Simulation summary

Calculations on hexagonal Cl₉Cs₃Ru₂ in P6₃/mmc with r²SCAN+rVV10 yield a mean Bader charge (Cs) of 0.87 e, a mean Bader charge (Ru) of 1.14 e and a mean Bader charge (Cl) of -0.54 e.
With r²SCAN+rVV10, we obtain for monoclinic AgNaRbSb in P2₁/m a mean Bader charge (Rb) of 0.72 e, a mean Bader charge (Na) of 0.80 e, a mean Bader charge (Ag) of -0.29 e and a mean Bader charge (Sb) of -1.24 e.
With r2SCAN, we obtain for orthorhombic Ba₃IrO₅ in Immm a mean Bader charge (Ba) of 1.52 e, a mean Bader charge (Ir) of 1.68 e and a mean Bader charge (O) of -1.25 e.
With r²SCAN+U, we obtain for Ca3Ni2O7 in Cmc21 a mean Bader charge (Ca) of 1.59 e, a mean Bader charge (Ni) of 1.52 e and a mean Bader charge (O) of -1.11 e.
With r2SCAN, we obtain for pyrochlore Nd₂O₇Pt₂ a mean Bader charge (Nd) of 2.23 e, a mean Bader charge (Pt) of 1.62 e and a mean Bader charge (O) of -1.10 e.
Calculations on monoclinic AgAsSr in P2₁/m with r2SCAN yield a mean Bader charge (Sr) of 1.39 e, a mean Bader charge (Ag) of -0.12 e and a mean Bader charge (As) of -1.28 e.
With r2SCAN, we obtain for Li3NpV2Se6 in P-1 a mean Bader charge (Li) of 0.90 e, a mean Bader charge (Np) of 1.84 e, a mean Bader charge (V) of 1.35 e and a mean Bader charge (Se) of -1.21 e.
With r²SCAN+rVV10, we obtain for Cs3CdGe2Br9 in P-3m1 a mean Bader charge (Cs) of 0.87 e, a mean Bader charge (Cd) of 1.07 e, a mean Bader charge (Ge) of 1.02 e and a mean Bader charge (Br) of -0.63 e.
Calculations on orthorhombic Ca₂CuN₂Ni in Pmmm with r2SCAN yield a mean Bader charge (Ca) of 1.44 e, a mean Bader charge (Cu) of 0.21 e, a mean Bader charge (Ni) of 0.08 e and a mean Bader charge (N) of -1.59 e.
Calculations on orthorhombic AlBa₅O₁₁Rh₂ in Pnma with r2SCAN yield a mean Bader charge (Ba) of 1.59 e, a mean Bader charge (Al) of 2.54 e, a mean Bader charge (Rh) of 1.65 e and a mean Bader charge (O) of -1.25 e.
With r2SCAN, we obtain for orthorhombic CaSn₃Sr in Cmcm a mean Bader charge (Sr) of 1.41 e, a mean Bader charge (Ca) of 1.37 e and a mean Bader charge (Sn) of -0.93 e.
Calculations on TaNb5Mo6 in Immm with r2SCAN yield a mean Bader charge (Ta) of 0.49 e, a mean Bader charge (Nb) of 0.59 e and a mean Bader charge (Mo) of -0.57 e.